{"formula": "tetragonal ordered Ge₀.₇₅Si₀.₂₅", "sg": "P4̄m2", "xc": "DFT-r2SCAN", "highest mode slope [cm-1/GPa]": 5.2, "highest mode Gruneisen parameter": 1.00, "least Gruneisen parameter of modes from 50 cm-1": -1.1, "bulk modulus [GPa]": 78}
{"formula": "cubic RuCu₃", "sg": "Pm3̄m", "xc": "DFT-HSE06", "remark": "doubtful", "density of states within about 0.2 eV of the Fermi level [states/eV per atom]": 0.476, "mean Fermi velocity [10⁵ m/s]": 5.152}
{"formula": "monoclinic Er(SeO₃)F", "sg": "P2₁/c", "xc": "DFT-r2SCAN", "elastic constant (C44) [GPa]": 46.5, "elastic constant (C55) [GPa]": 36.1, "elastic constant (C66) [GPa]": 46.3, "elastic constant (C15) [GPa]": -8.7, "elastic constant (C25) [GPa]": -13.8, "elastic constant (C35) [GPa]": -12.1}
{"formula": "triclinic RuMo₂S₄", "sg": "P1̄", "xc": "DFT-r2SCAN", "elastic constant (C45) [GPa]": 0.1, "elastic constant (C46) [GPa]": -1.2, "elastic constant (C56) [GPa]": -1.4}
{"formula": "orthorhombic CaLa₂Ru₆P₆", "sg": "Immm", "xc": "DFT-r2SCAN", "field gradient Vzz (Ca) [×10²¹ V/m²]": -1.39, "field gradient's asymmetry (Ca)": 0.18, "quadrupole coupling size (Ca) [MHz]": 1.38, "highest NQR line (Ca) [MHz]": 0.294, "field gradient Vzz (La) [×10²¹ V/m²]": -6.48, "field gradient's asymmetry (La)": 0.23}
{"formula": "orthorhombic La₃SiO₂N₃", "sg": "Fmm2", "xc": "DFT-r2SCAN", "distance to the next valence band [eV]": 1.01}
{"formula": "CaGaO(BO3)", "sg": "Ccc2", "case": "B vacancy, in the growth that favours it most", "xc": "r2SCAN with HSE06 band edges", "formation energy with Fermi level at valence band top (charge +3) [eV]": 1.14, "formation energy with Fermi level at valence band top (charge +2) [eV]": 0.68, "formation energy with Fermi level at valence band top (charge +1) [eV]": 1.90, "formation energy with Fermi level at valence band top (charge 0) [eV]": 4.43, "formation energy with Fermi level at valence band top (charge -1) [eV]": 7.48, "formation energy with Fermi level at valence band top (charge -2) [eV]": 11.27}
{"formula": "tetragonal La₁₂ScSn₃", "sg": "P4/mmm", "xc": "DFT-r2SCAN", "electrons per atom (filled shells, La 5d)": 2.3, "band centre from the Fermi level (filled shells, La 5d) [eV]": -1.14, "electrons per atom (filled shells, La 4f)": 0.1, "band centre from the Fermi level (filled shells, La 4f) [eV]": -0.81, "electrons per atom (filled shells, Sc 3d)": 1.5, "band centre from the Fermi level (filled shells, Sc 3d) [eV]": -0.67}